First-principles data

* Ag2Ta2O7 in Fd-3m, No. 227: r²SCAN volume of the conventional unit cell (Z = 8) 1125 Å³, volume per atom 12.78 Å³